{"formula": "orthorhombic V13Rh3", "sg": "Amm2, No. 38", "xc": "r²SCAN", "average Bader volume per V atom [Å^3]": 12.0, "average Bader volume per Rh atom [Å^3]": 18.6}
{"formula": "ZnSnP14", "sg": "Pnma", "xc": "r²SCAN", "average Bader volume per Zn atom [Å^3]": 15.4, "average Bader volume per Sn atom [Å^3]": 26.7, "average Bader volume per P atom [Å^3]": 21.3}